A substitutional N impurity at the O site in tetragonal GeO2 (in the growth regime where the defect forms most readily) was studied in r2SCAN with HSE06 band edges, where its defect formation energy at the valence band maximum (q = +1) equals 2.97 eV, its defect formation energy at the valence band maximum (q = 0) equals 2.59 eV and its defect formation energy at the valence band maximum (q = -1) equals 4.97 eV.
Within r2SCAN with HSE06 band edges, a substitutional Ho impurity at the Y site in Y4Ga2O9 (space group P2_1/c) (site 4e, (x, y, z) = (0.24, 0.62, 0.72), μ limit with the lowest defect E_form) (remark: further charges may be stable) is found to have a defect formation energy at the valence band maximum (q = 0) of 0.12 eV.
H at an interstitial site in CdZnSe2 (space group R3m) (in the growth regime where the defect forms most readily) was studied in r2SCAN+rVV10 with HSE06 band edges, where its defect formation energy at the valence band maximum (q = +1) equals 0.80 eV and its defect formation energy at the valence band maximum (q = -1) equals 3.42 eV.
Si vacancy in thortveitite (Sc2Si2O7) (space group C2/m) (in the growth that favours it most) was studied in r2SCAN with HSE06 band edges (remark: further charges may be stable), where its defect formation energy at the valence band maximum (q = +2) equals 2.67 eV, its defect formation energy at the valence band maximum (q = +1) equals 4.16 eV, its defect formation energy at the valence band maximum (q = 0) equals 6.56 eV, its defect formation energy at the valence band maximum (q = -1) equals 9.64 eV, its defect formation energy at the valence band maximum (q = -2) equals 12.61 eV and its defect formation energy at the valence band maximum (q = -3) equals 15.88 eV.
A substitutional F impurity at the Se site in Rb2AgAs3Se6 (space group P2_1/c) (site 4e, (x, y, z) = (0.09, 0.24, 0.05), μ limit with the lowest defect E_form) was studied in r2SCAN+rVV10 with HSE06 band edges, where its defect formation energy at the valence band maximum (q = +1) equals 0.31 eV, its defect formation energy at the valence band maximum (q = 0) equals 1.69 eV and its defect formation energy at the valence band maximum (q = -1) equals 2.74 eV.
An O vacancy in BiTa7O19 (space group P-6c2) (4h site at (1/3, 2/3, 0.17), under growth conditions most favorable to the defect) was studied in r2SCAN with HSE06 band edges (remark: further charges may be stable), where its defect formation energy at the valence band maximum (q = +2) equals -4.35 eV, its defect formation energy at the valence band maximum (q = +1) equals -1.22 eV and its defect formation energy at the valence band maximum (q = 0) equals 2.00 eV.
Within r2SCAN with HSE06 band edges, the O self-interstitial in theta-Al2O3 (space group C2/m) (in the growth regime where the defect forms most readily) (remark: further charges may be stable) is found to have a defect formation energy at the valence band maximum (q = 0) of 3.57 eV, a defect formation energy at the valence band maximum (q = -1) of 6.76 eV and a defect formation energy at the valence band maximum (q = -2) of 10.17 eV.
Within r2SCAN with HSE06 band edges, O vacancy in CaBi2O4 (space group C2/m) (site 4i at 0.37 0 0.04, in the growth that favours it most) is found to have a defect formation energy at the valence band maximum (q = +2) of -2.86 eV and a defect formation energy at the valence band maximum (q = 0) of 1.93 eV.